DFT-r2SCAN predicts that Y6Co2Au (Immm, No. 71) has an E above hull of 40 meV atom⁻¹, an E_coh per atom of 4.43 eV atom⁻¹, a density of states at the Fermi level of 0.72 per eV per atom, a bare linear specific-heat coefficient γb of 15.30 mJ/(mol K²), a density of 6.35 g/cc and an E_form (SOC) of -0.258 eV atom⁻¹. DFT-r2SCAN gives HfZrAg (I4mm, No. 107) an E above hull of 0.0 meV atom⁻¹, an E_coh per atom of 5.08 eV atom⁻¹, a density of states at the Fermi level of 0.42 per eV per atom, a bare linear specific-heat coefficient γb of 2.97 mJ/(mol K²), a density of 10.01 g/cc and an E_form (SOC) of -0.105 eV atom⁻¹. DFT-r2SCAN gives YMgPt2P2 (P63/mmc, No. 194) an E above hull of 12 meV atom⁻¹, an E_coh per atom of 5.18 eV atom⁻¹, a density of states at the Fermi level of 0.31 per eV per atom, a bare linear specific-heat coefficient γb of 4.38 mJ/(mol K²), a density of 8.91 g/cc and an E_form (SOC) of -1.169 eV atom⁻¹. r²SCAN+rVV10 gives AmScSb (P4/nmm, No. 129) an E above hull of 12 meV atom⁻¹, an E_coh per atom of 4.14 eV atom⁻¹, a density of states at the Fermi level of 0.51 per eV per atom, a bare linear specific-heat coefficient γb of 3.60 mJ/(mol K²), a density of 8.28 g/cc and an E_form (SOC) of -0.910 eV atom⁻¹. DFT-r2SCAN predicts that La2Pt4BiSb3 (P-4m2, No. 115) has an E above hull of 50 meV atom⁻¹, an E_coh per atom of 4.96 eV atom⁻¹, a density of states at the Fermi level of 0.35 per eV per atom, a bare linear specific-heat coefficient γb of 8.2 mJ/(mol K²), a density of 11.52 g/cc and an E_form (SOC) of -0.869 eV atom⁻¹. r²SCAN+rVV10 gives SrAs (P-62m, No. 189) a CV at 50 K of 20.2 J/(mol K), a CV at 100 K of 37.8 J/(mol K), a CV at 200 K of 46.2 J/(mol K), a CV at 298 K of 48.2 J/(mol K), a CV at 600 K of 49.4 J/(mol K) and a CV at 1000 K of 49.8 J/(mol K). DFT-r2SCAN gives ScMg2Ga6 (P6/mmm, No. 191) an E above hull of 63 meV atom⁻¹, an E_coh per atom of 2.97 eV atom⁻¹, a density of states at the Fermi level of 0.34 per eV per atom, a bare linear specific-heat coefficient γb of 7.11 mJ/(mol K²) and a density of 5.32 g/cc. DFT-r2SCAN gives potassium hexahydroxyplumbate (K2Pb(OH)6) (R-3, No. 148) a CV at 50 K of 52 J/(mol K), a CV at 100 K of 117 J/(mol K), a CV at 200 K of 184 J/(mol K), a CV at 298 K of 225 J/(mol K), a CV at 600 K of 286 J/(mol K) and a CV at 1000 K of 316 J/(mol K). DFT-r2SCAN gives the Ag3Sn-based alloy with site fractions of 4/18 Au on the Ag sublattice and 1/6 Bi on the Sn sublattice a volumetric change from elements to compound of -5.67 %, an enthalpy of formation from the elements of -0.0236 eV/atom and a reaction energy for formation from competing phases of 0.046 eV/atom. r²SCAN+rVV10 gives WMoTeSeS2 (P3m1, No. 156) an E above hull of 94 meV atom⁻¹, an E_coh per atom of 4.92 eV atom⁻¹, a density of states at the Fermi level of 0.06 per eV per atom, a bare linear specific-heat coefficient γb of 0.90 mJ/(mol K²), a density of 7.47 g/cc and an E_form (SOC) of -0.614 eV atom⁻¹. PBEsol+DMFT predicts that HfNi2Si2 (I4/mmm, No. 139) has a Sommerfeld constant of 5.775 mJ/(mol K²). DFT-r2SCAN gives ScIr3B (Pm-3m, No. 221) an E above hull of 92 meV atom⁻¹, an E_coh per atom of 7.02 eV atom⁻¹, a density of states at the Fermi level of 0.42 per eV per atom, a bare linear specific-heat coefficient γb of 4.90 mJ/(mol K²), a density of 15.05 g/cc and an E_form (SOC) of -0.666 eV atom⁻¹.